Computed values

| crystal | symmetry | system | method | result |
|---|---|---|---|---|
| LiMnO4 | Cmcm | at 300 K | r2SCAN | cubic forces at classical thermal displacements percent of harmonic 14; four phonon percent of heat carrying phonons scattering 24; tunnelling percent of conductivity 16 |
| Cu2Au2Si | Fmm2, #42 | - | r2SCAN | reflectance (450 nm) 55 %; reflectance (550 nm) 60 %; reflectance (633 nm) 59 %; reflectance (650 nm) 59 % |